Simulation summary

1. tetragonal ordered Mg0.5Zn0.5O [P-4m2], +1% uniaxial strain along [001]: DFT (r2SCAN) mean transverse strain -0.410 %
2. Rb2CaMgSb2 [P-4m2], -1% uniaxial strain along [001]: hybrid DFT (HSE06) mean transverse strain 0.245 %
3. tetragonal KCoF3 [P4/mmm], +0.75% uniaxial strain along [001]: DFT (r2SCAN) mean transverse strain -0.148 %
4. B2O3-I, +3% uniaxial strain along [0001]: DFT (r2SCAN) mean transverse strain -0.133 %
5. tetragonal ordered ZnS0.25Se0.5Te0.25 [I-42m], -3% uniaxial strain along [001]: DFT (r2SCAN) mean transverse strain 1.139 %
6. tetragonal SrCu2O2 [I41/amd], +1.6% uniaxial strain along [110]: DFT (r2SCAN) mean transverse strain -0.480 %
7. Ta2N [P-31m], -1.2% uniaxial strain along [1-100]: DFT (r2SCAN) mean transverse strain 0.361 %